Computed values

compound; space group; system; functional; remark; result
As4 Ba3 Si2; C2/c, #15; H at an interstitial site, growth conditions giving the lowest defect formation energy; r²SCAN+rVV10 with HSE06 band edges; -; formation energy for EF in the middle of the band gap 1.10 eV
N1 Ti2 Zn1; P63/mmc, #194; -; the RPA on formation and cohesion (on r²SCAN's orbitals); from hcp Ti; RPA formation energy -1.03 eV/atom